{"compound": "EuAsO2I", "space_group": "No. 11", "system": "151Eu Mössbauer spectrum", "method": "DFT (r2SCAN)", "chemical isomer shift of europium with respect to EuF3 [mm/s]": -13.0, "e²qQ for Eu [mm/s]": 12.43, "principal EFG component V_zz at the Eu site [×10²¹ V/m²]": 9.89, "Eu-site field-gradient asymmetry parameter": 0.80}
{"compound": "EuPdPt", "space_group": "Imma", "system": "151Eu Mössbauer spectrum", "method": "DFT (r2SCAN)", "chemical isomer shift of europium with respect to EuF3 [mm/s]": -6.4, "e²qQ for Eu [mm/s]": 1.31, "principal EFG component V_zz at the Eu site [×10²¹ V/m²]": 1.04, "Eu-site field-gradient asymmetry parameter": 0.77}
{"compound": "EuZn2", "space_group": "Imma", "system": "151Eu Mössbauer spectrum", "method": "DFT (r2SCAN)", "chemical isomer shift of europium with respect to EuF3 [mm/s]": -6.9, "e²qQ for Eu [mm/s]": 7.29, "principal EFG component V_zz at the Eu site [×10²¹ V/m²]": 5.80, "Eu-site field-gradient asymmetry parameter": 0.21}
{"compound": "Eu2H3Br", "space_group": "P-3m1", "system": "151Eu Mössbauer spectrum", "method": "DFT (r2SCAN)", "chemical isomer shift of europium with respect to EuF3 [mm/s]": -11.6, "e²qQ for Eu [mm/s]": 10.97, "principal EFG component V_zz at the Eu site [×10²¹ V/m²]": 8.73, "Eu-site field-gradient asymmetry parameter": 0.00}